First-principles data

orthorhombic Mn2Zn5Ga (Pbam, orthorhombic)
functional: r²SCAN
total spin moment: 0.00 μB per formula unit

cubic GdNiSb (F-43m, cubic)
functional: HSE
remark: other calculations of this phase find no net moment
total spin moment: 7.00 μB per formula unit

orthorhombic ZnCN2 (Fdd2, orthorhombic)
functional: r2SCAN+rVV10
total spin moment: 0.00 μB per formula unit

orthorhombic Sr2MnO3 (Immm, orthorhombic)
functional: HSEsol
total spin moment: 3.16 μB per formula unit

tetragonal TmCo2Si2 (I4/mmm, tetragonal)
functional: SCAN
remark: other calculations of this phase find no net moment
total spin moment: 1.83 μB per formula unit

orthorhombic RuIrCu2Zn4 (Amm2, orthorhombic)
functional: r²SCAN
total spin moment: 0.00 μB per formula unit

TlLaIn4I4Br4 (I-4)
functional: r²SCAN
total spin moment: 0.00 μB per formula unit

monoclinic LiAm2Br6 (C2/m, monoclinic)
functional: r2SCAN+rVV10
total spin moment: 13.00 μB per formula unit

tetragonal Sr5BiNi2O10 (I4/mmm, tetragonal)
functional: r²SCAN
total spin moment: 1.00 μB per formula unit

Heusler Rh2MnAl
functional: r²SCAN
total spin moment: 0.00 μB per formula unit

tetragonal PtNi2Co3 (P4/mmm, tetragonal)
functional: vdW-DF-cx
remark: another spin order may be lower
total spin moment: 6.73 μB per formula unit

orthorhombic CaHg2Cd3F12 (Pmm2, orthorhombic)
functional: r2SCAN+rVV10
total spin moment: 0.00 μB per formula unit

CoPd (R-3m)
functional: GGA-PBE
total spin moment: 2.15 μB per formula unit

orthorhombic RbGaMnO4 (Imm2, orthorhombic)
functional: PBE+U
remark: another spin order may be lower
total spin moment: 3.00 μB per formula unit

Pd2Pb15 (I4/m)
functional: r²SCAN
total spin moment: 0.00 μB per formula unit

tetragonal Na2Mg2OS2 (I4/mmm, tetragonal)
functional: r2SCAN+rVV10
total spin moment: 0.00 μB per formula unit